Computed values

When A15 Mo is calculated with r²SCAN, the volume of the unit cell (8 atoms) is 127.4 Å³ and the volume per atom is 15.92 Å³.

We ran PBE on Ru₂Cu₂Al (space group I4/mmm) and found that its conventional cell volume is 130.8 Å³ and its number of atoms in the cell is 10.